| crystal | symmetry | method | remark | result |
|---|---|---|---|---|
| Ac2Pu2O7 | No. 227 | r2SCAN meta-GGA | - | magnetic moment 4.00 μB/formula unit |
| O1-nickel dioxide | - | r2SCAN+rVV10 | - | magnetic moment 0.00 μB/formula unit |
| orthorhombic lanthanum gallate | - | r2SCAN meta-GGA | - | magnetic moment 0.00 μB/formula unit |
| Cu2GaAlS4 | I-4 | r2SCAN+rVV10 | - | total magnetic moment 0.00 μB per formula unit |
| NaLi2(NO3)3 | No. 15 | r2SCAN meta-GGA | - | magnetic moment per formula unit 0.00 μB |
| LiOsB | No. 129 | r2SCAN+rVV10 | - | net moment 0.00 μB/formula unit |
| MnCo2As2 | No. 164 | DFT (PBEsol) | another spin order may be lower | total spin moment 2.41 μB/formula unit |
| MnPtP | No. 129 | r2SCAN+rVV10 | another spin order may be lower | magnetic moment per formula unit 4.00 μB |
| Mn2FeO6 | No. 1 | r2SCAN+U | - | magnetic moment 1.00 μB per formula unit |
| Ba3Mg2Sb2Te2 | No. 166 | r2SCAN+rVV10 | - | net magnetic moment 0.00 μB per formula unit |
| Hf2SnSe5 | No. 59 | r2SCAN+rVV10 | - | net magnetic moment 0.00 μB per formula unit |
| PdPt4Ni3 | No. 139 | r2SCAN meta-GGA | doubtful; another spin order may be lower | net moment 4.56 μB/formula unit |
| gadolinium oxyselenide (Gd2O2Se) | No. 164 | r2SCAN meta-GGA | - | total magnetic moment 0.00 μB per formula unit |
| Sc2Cu3Si | No. 194 | r2SCAN meta-GGA | - | total spin moment per formula unit 0.00 μB |
| Co2Cu3 | No. 166 | HSE06 hybrid DFT | other calculations of this phase find no net moment | net magnetic moment 4.02 μB/formula unit |
| Mg4Zr5Zn | No. 123 | r2SCAN meta-GGA | - | net moment 0.5 μB/formula unit |